Q: What does Stillinger-Weber (force field) give for Cd3Zn3S2Se4 [P3m1]?
A: The unit cell volume (12 atoms) is 290.0 Å³ and the volume per atom is 24.17 Å³.

Q: What does DFT (r2SCAN) give for magnesium orthogermanate (Mg2GeO4) [I-42d]?
A: The conventional cell volume is 340.4 Å³, the number of atoms in the cell is 28 and the volume per atom is 12.16 Å³.

Task: estimate the DFT (LDA) result for SnWS2Se2 [P-6m2].
Answer: unit cell volume (Z = 1) 120.0 Å³

Task: estimate the DFT (PBEsol) result for Ti5CN3 [R3].
Answer: conventional cell volume (hexagonal axes) 1973 Å³, number of atoms in the cell 189 and volume per atom 10.44 Å³

Q: What does PET-OMat-S (machine-learned potential) give for gallium arsenide (GaAs) [P6_3/mmc]?
A: The cell volume is 78.73 Å³ and the number of formula units Z is 2.

Q: What does r2SCAN+rVV10 give for Cs3Sc2Cl9 [R3m]?
A: The unit cell volume (hexagonal axes, 42 atoms) is 1240 Å³ and the volume per atom is 29.52 Å³.

Task: estimate the PET-MAD-S 1.6 (machine-learned potential) result for Hf2TiN3 [Immm].
Answer: volume of the conventional unit cell 132.0 Å³ and number of atoms in the cell 12

Task: estimate the r2SCAN+rVV10 result for g-C3N4 [P-6m2].
Answer: cell volume (14 atoms) 121.4 Å³

Task: estimate the PET-OMat-S+D3(BJ) (machine-learned potential) result for WSSe [P-3m1].
Answer: cell volume (6 atoms) 112.8 Å³

Task: estimate the DFT (PBEsol) result for KSc2FeO6 [R-3].
Answer: unit cell volume (hexagonal axes, 30 atoms) 380.5 Å³

Q: What does BLYP give for sodium hexachlorostannate(IV) (Na2SnCl6) [Fm-3m]?
A: The cell volume V (Z = 4) is 1050 Å³ and the volume per atom is 29.17 Å³.

Task: estimate the r2SCAN+rVV10 result for Li4HgCdSn2S8 [P1].
Answer: conventional cell volume 370.1 Å³ and number of atoms in the cell 16

Task: estimate the PET-OMat-S (machine-learned potential) result for Ga3InSb4 [R3m].
Answer: cell volume V (hexagonal axes) 759.9 Å³ and number of formula units Z 3

Q: What does DFT (PBEsol) give for SnPb2STe2 [C2/m]?
A: The cell volume V (Z = 4) is 719.5 Å³.

Task: estimate the DFT (PBEsol) result for Sm8Pd7TlSb16 [I-4m2].
Answer: volume of the unit cell 1503 Å³, number of formula units Z 2 and volume per atom 23.49 Å³

Task: estimate the PET-MAD-S 1.6+D3(BJ) (machine-learned potential) result for rhombohedral antimony triselenide.
Answer: unit cell volume (hexagonal axes, 15 atoms) 405.9 Å³

Task: estimate the r2SCAN+rVV10 result for RbNaAl2Te4 [I422].
Answer: unit cell volume 503.2 Å³, number of atoms in the cell 16 and volume per atom 31.45 Å³

Task: estimate the hybrid DFT (HSE06) result for ZrZn5 [P2/m].
Answer: volume of the unit cell (6 atoms) 97.08 Å³

Task: estimate the PET-OMat-S (machine-learned potential) result for EuMg2Ge2 [I4/mmm].
Answer: conventional cell volume (10 atoms) 228.6 Å³

Task: estimate the DFT (r2SCAN) result for B2 TiFe.
Answer: unit-cell volume (2 atoms) 25.32 Å³

Q: What does r2SCAN+rVV10 give for Ba3Ce2UP6 [C2/m]?
A: The unit cell volume (24 atoms) is 686.9 Å³.

Task: estimate the CHGNet 0.3.0 (machine-learned potential) result for In6WO12 [R-3].
Answer: cell volume (hexagonal axes) 730.8 Å³, number of formula units Z 3 and volume per atom 12.82 Å³

Task: estimate the DFT (PBEsol) result for Ir5Ni [P-6m2].
Answer: conventional cell volume 81.47 Å³ and number of atoms in the cell 6

Task: estimate the DFT (r2SCAN) result for KInS2 [I-4m2].
Answer: cell volume 209.0 Å³ and number of atoms in the cell 8